First-principles data

With r2SCAN+SOC, we obtain for TiRuCu (space group #107) a unit-cell volume (6 atoms) of 82.53 Å³.